{"formula": "MnAs", "sg": "P6_3/mmc, No. 194", "xc": "DFT (PBE)", "net magnetic moment [μB per formula unit]": 2.51}
{"formula": "Th2Cs2O5", "sg": "C2/m, No. 12", "xc": "r2SCAN meta-GGA", "net magnetic moment [μB per formula unit]": 0.00}
{"formula": "Co3U2Si", "sg": "P6_3/mmc, No. 194", "xc": "HSE06 hybrid DFT", "remark": "other calculations of this phase find no net moment", "net magnetic moment [μB per formula unit]": 2.21}
{"formula": "PdMn", "sg": "Pm-3m, No. 221", "xc": "vdW-DF2", "remark": "in its own antiferromagnetic order", "net magnetic moment [μB per formula unit]": 0.00}
{"formula": "NbCaF6", "sg": "R-3m, No. 166", "xc": "HSE06 hybrid DFT", "remark": "the magnetic order is undecided", "net magnetic moment [μB per formula unit]": 1.00}
{"formula": "AlAu2Ru2Ti2", "sg": "I4/mmm, No. 139", "xc": "r2SCAN meta-GGA", "net magnetic moment [μB per formula unit]": 0.00}
{"formula": "Nb2Zr3Ge3", "sg": "P6_3/mcm, No. 193", "xc": "r2SCAN meta-GGA", "net magnetic moment [μB per formula unit]": 0.00}
{"formula": "Li4Mn3Ti2O10", "sg": "P-1", "xc": "r2SCAN+U", "net magnetic moment [μB per formula unit]": 0.00}
{"formula": "FePd5As", "sg": "P4/mmm", "xc": "r2SCAN meta-GGA", "net magnetic moment [μB per formula unit]": 0.00}
{"formula": "InLi3", "sg": "P4/mmm, No. 123", "xc": "DFT-LDA", "net magnetic moment [μB per formula unit]": 0.00}
{"formula": "InGdPtGe2", "sg": "I-4m2", "xc": "r2SCAN meta-GGA", "remark": "another spin order may be lower", "net magnetic moment [μB per formula unit]": 7.09}
{"formula": "K3GdCu2S4", "sg": "R-3m", "xc": "r2SCAN meta-GGA", "net magnetic moment [μB per formula unit]": 0.00}
{"formula": "FeKO2", "sg": "I-4, No. 82", "xc": "r2SCAN+U", "net magnetic moment [μB per formula unit]": 0.00}
{"formula": "CaAl2Te4", "sg": "I422", "xc": "r2SCAN+rVV10", "net magnetic moment [μB per formula unit]": 0.00}
{"formula": "MnCo2Al4", "sg": "P4/mmm", "xc": "DFT-LDA", "remark": "not the ground state", "net magnetic moment [μB per formula unit]": 1.33}
{"formula": "Lu2Ce2O7", "sg": "Fd-3m, No. 227", "xc": "r2SCAN meta-GGA", "net magnetic moment [μB per formula unit]": 0.00}
{"formula": "PdTeI", "sg": "P4_2/mmc, No. 131", "xc": "r2SCAN+rVV10", "net magnetic moment [μB per formula unit]": 0.00}
{"formula": "CdErCsTe3", "sg": "Cmcm, No. 63", "xc": "r2SCAN+rVV10", "remark": "4f moments left out", "net magnetic moment [μB per formula unit]": 0.00}
{"formula": "SnPtLa", "sg": "P6_3/mmc, No. 194", "xc": "DFT (PBE)", "net magnetic moment [μB per formula unit]": 0.00}
{"formula": "Li2PbYbF6", "sg": "Fm-3m", "xc": "HSE06 hybrid DFT", "net magnetic moment [μB per formula unit]": 0.00}
{"formula": "Ir2CaBaO8", "sg": "C2, No. 5", "xc": "r2SCAN meta-GGA", "remark": "another spin order may be lower", "net magnetic moment [μB per formula unit]": 2.00}
{"formula": "HfThN2", "sg": "Pnma, No. 62", "xc": "r2SCAN meta-GGA", "net magnetic moment [μB per formula unit]": 0.00}
{"formula": "PaCu2In", "sg": "Fm-3m", "xc": "r2SCAN meta-GGA", "net magnetic moment [μB per formula unit]": 0.00}
{"formula": "CuLuBaS3", "sg": "Cmcm, No. 63", "xc": "r2SCAN meta-GGA", "net magnetic moment [μB per formula unit]": 0.00}